{"compound": "FeNi2Rh9", "space_group": "P4/mmm", "method": "r²SCAN", "site-resolved magnetic moment (Fe) [Bohr magnetons]": 3.37, "site-resolved magnetic moment (Ni) [Bohr magnetons]": 1.02}
{"compound": "F8LiNp2", "space_group": "No. 12", "method": "r²SCAN", "site-resolved magnetic moment (Np) [Bohr magnetons]": 3.04}
{"compound": "Rb3ZnF7", "space_group": "P4/mbm", "method": "r²SCAN", "site-resolved magnetic moment (Zn) [Bohr magnetons]": 0.42}
{"compound": "double perovskite NiO6RuY2", "method": "r²SCAN+U", "site-resolved magnetic moment (Ni) [Bohr magnetons]": 1.64, "site-resolved magnetic moment (Ru) [Bohr magnetons]": -1.07}
{"compound": "AgEuP", "space_group": "No. 194", "method": "r²SCAN", "site-resolved magnetic moment (Eu) [Bohr magnetons]": 6.86, "site-resolved magnetic moment (P) [Bohr magnetons]": -0.06}
{"compound": "Fe9Ti2Y", "space_group": "No. 166", "method": "r²SCAN", "site-resolved magnetic moment (Y) [Bohr magnetons]": -0.33, "site-resolved magnetic moment (Ti) [Bohr magnetons]": -1.29}
{"compound": "Co2O9RuSr3", "space_group": "No. 1", "method": "r²SCAN+U", "site-resolved magnetic moment (Ru) [Bohr magnetons]": 1.05}
{"compound": "CCl13Cs4Sc6", "space_group": "No. 141", "method": "r²SCAN+rVV10", "site-resolved magnetic moment (C) [Bohr magnetons]": -0.05}
{"compound": "CCo2FeIn", "space_group": "No. 123", "method": "r²SCAN", "site-resolved magnetic moment (Fe) [Bohr magnetons]": 2.16, "site-resolved magnetic moment (Co) [Bohr magnetons]": 1.02, "site-resolved magnetic moment (In) [Bohr magnetons]": -0.06, "site-resolved magnetic moment (C) [Bohr magnetons]": -0.04}
{"compound": "B2Co4Ta", "space_group": "No. 65", "method": "r²SCAN", "site-resolved magnetic moment (B) [Bohr magnetons]": -0.05}
{"compound": "Rb2RhCl6", "space_group": "Fm-3m", "method": "r²SCAN+rVV10", "site-resolved magnetic moment (Rh) [Bohr magnetons]": 0.55, "site-resolved magnetic moment (Cl) [Bohr magnetons]": 0.05}
{"compound": "CoCuNi6", "space_group": "No. 123", "method": "r²SCAN", "site-resolved magnetic moment (Co) [Bohr magnetons]": 2.09}
{"compound": "La2Rb3Te6U", "space_group": "No. 12", "method": "r²SCAN+rVV10", "site-resolved magnetic moment (U) [Bohr magnetons]": 2.83}
{"compound": "AlMn3", "space_group": "No. 139", "method": "r²SCAN", "site-resolved magnetic moment (Al) [Bohr magnetons]": -0.10}
{"compound": "O9ScSr3V2", "space_group": "No. 164", "method": "r²SCAN+U", "site-resolved magnetic moment (V) [Bohr magnetons]": 0.45}
{"compound": "Ba5In2", "space_group": "Ibam", "method": "r²SCAN", "site-resolved magnetic moment (In) [Bohr magnetons]": -0.11}
{"compound": "Al8Fe4Yb", "space_group": "No. 139", "method": "r²SCAN", "site-resolved magnetic moment (Yb) [Bohr magnetons]": 0.10, "site-resolved magnetic moment (Fe) [Bohr magnetons]": 2.04}
{"compound": "K2CdCrCl6", "space_group": "P21/c", "method": "r²SCAN+U+rVV10", "site-resolved magnetic moment (Cr) [Bohr magnetons]": 3.46}
{"compound": "Co3Ni4Rh", "space_group": "No. 12", "method": "r²SCAN", "site-resolved magnetic moment (Rh) [Bohr magnetons]": 0.78}
{"compound": "Ag2Cs3F9Sc", "space_group": "No. 164", "method": "r²SCAN", "site-resolved magnetic moment (Ag) [Bohr magnetons]": 0.30}
{"compound": "Fe2Pd3Pt2", "space_group": "C2/m", "method": "r²SCAN", "site-resolved magnetic moment (Fe) [Bohr magnetons]": 3.47, "site-resolved magnetic moment (Pt) [Bohr magnetons]": 0.44}
{"compound": "Ca2PSr", "space_group": "No. 166", "method": "r²SCAN+rVV10", "site-resolved magnetic moment (Sr) [Bohr magnetons]": 0.09, "site-resolved magnetic moment (Ca) [Bohr magnetons]": 0.04, "site-resolved magnetic moment (P) [Bohr magnetons]": 0.06}
{"compound": "cubic inverse Heusler GaMn2Rh", "method": "r²SCAN", "site-resolved magnetic moment (Rh) [Bohr magnetons]": 0.20, "site-resolved magnetic moment (Ga) [Bohr magnetons]": 0.05}
{"compound": "O2Pu2Se", "space_group": "No. 164", "method": "r²SCAN", "site-resolved magnetic moment (Pu) [Bohr magnetons]": 4.35, "site-resolved magnetic moment (O) [Bohr magnetons]": -0.04, "site-resolved magnetic moment (Se) [Bohr magnetons]": -0.05}